Within r²SCAN, Sc₂CuB₄O₁₀ (#14) (temp. 600 K) is found to have a cubic-to-harmonic force ratio in percent at classical thermal displacements of 15, a percentage share of four-phonon interactions in the scattering of heat-conducting phonons of 10 and a wave-like tunneling share of κ_L in percent of 28.

Within r²SCAN+D3(BJ), ZrTeS4 (P2/m) (+5.4% shear strain between [100] and [010]) is found to have an energy difference ΔE with respect to the unstrained lattice of 2.027 meV atom⁻¹ and a shearing stress (τ) of 0.500 GPa.